Calculated properties

- Ca4Ir [I41/amd], (001) surface, ending in 2 Ca over Ir: DFT-r2SCAN tensile surface stress averaged over directions 0.0 N/m
- amorphous Y-doped HfO2 (10 cation % Y): r2SCAN with HSE06's shift (remark: a learned potential made the glass) computed Tauc gap 5.430 eV, refractive index at 633 nm 2.098
- Sr3NpZr2N6 [C2/m]: DFT-r2SCAN formation energy -1.50 eV per atom
- MoAs2 [Cmc21], +2% biaxial strain in the (001) plane, other dimensions held: PET-OMat-S (machine-learned potential) energy relative to the unstrained cell 13.38 meV/atom, mean in-plane stress, positive in tension 5.885 GPa
- claudetite (As2O3) [P21/c], holes: r2SCAN + spin-orbit coupling highest power factor over relaxation time (300 K) 9.9 ×10¹⁰ W/(m K² s), highest power factor over relaxation time (600 K) 17 ×10¹⁰ W/(m K² s), highest power factor over relaxation time (900 K) 21 ×10¹⁰ W/(m K² s)
- Pb7SnS8 [Fm-3m]: MACE-MPA-0 (machine-learned potential) volume 27.0 Å³ per atom
- Y5Ga3 [P4/ncc]: DFT-r2SCAN permittivity at 633 nm (ε1) -6.7, permittivity at 633 nm (ε2) 12
- SrZnPdF6 [P312]: DFT-r2SCAN Curie Weiss temperature -1.0 K
- Sr2AgAuBi2 [P-6m2]: r2SCAN+rVV10 electrons per atom (filled shells, Ag 4d) 9.9, band centre from the Fermi level (filled shells, Ag 4d) -5.38 eV, electrons per atom (filled shells, Au 5d) 9.8, band centre from the Fermi level (filled shells, Au 5d) -5.04 eV, electrons per atom (filled shells, Bi 6s) 1.8, band centre from the Fermi level (filled shells, Bi 6s) -11.52 eV
- RbClF [I4/mmm], (001) surface, 9.2 Å film: DFT-HSE06 surface electron affinity 2.03 eV
- amorphous Ge75Nb18Bi7 oxide: DFT-r2SCAN (remark: a learned potential made the glass) static dielectric constant 8.983
- ytterbium(III) chloride [P42/mnm]: r2SCAN+rVV10 electrons per atom (filled shells, Yb 5d) 1.8, electrons per atom (filled shells, Yb 4f) 13.1, band centre from the valence band top (filled shells, Yb 4f) -1.63 eV, electrons per atom (filled shells, Cl 3p) 5.4, band centre from the valence band top (filled shells, Cl 3p) -1.46 eV
- La2Ru2Ga3 [P-1]: DFT-r2SCAN shear modulus 30.6 GPa, Young's modulus 83.2 GPa, Poisson ratio 0.36, density 8.00 g/cm³, hydrostatic bulk modulus 94.8 GPa, universal anisotropy index 3.9
- CrFeB [Fmmm]: DFT-r2SCAN states at the Fermi level 0.45 per eV per atom
- AuInGeSe2S2 [C2], +1.6% uniaxial strain along [100], other dimensions held: DFT-PBEsol mean electron effective mass 0.10 electron masses
- LaY7O12 [C2/c], Y_i defect: DD-RSH-CAM (remark: further charges may be stable) transition level above valence band (+3/+1) 5.42 eV, transition level below conduction band (+3/+1) 1.50 eV, transition level above valence band (+1/-1) 5.86 eV, transition level below conduction band (+1/-1) 1.06 eV, transition level above valence band (-1/-2) 6.09 eV, transition level below conduction band (-1/-2) 0.83 eV